Simulation summary

| Compound | Space group | Method | Result |
|---|---|---|---|
| chalcopyrite MgSiP2 | I-42d | PBE+D3 | unit cell volume (16 atoms) 333.2 Å³ |
| YScN2 | P2/m | PET-OMat-S (machine-learned potential) | unit cell volume 52.93 Å³; number of atoms in the cell 4 |